| compound | space group | functional | volume of the unit cell [Å³] | number of formula units Z |
|---|---|---|---|---|
| Cs3 La1 Te6 Tm2 | C2/m, No. 12 | r²SCAN+rVV10 | 947.3 | 2 |
| Br4 Li3 Na1 | Pm-3m, No. 221 | PBE+D3(BJ) | 171.7 | 1 |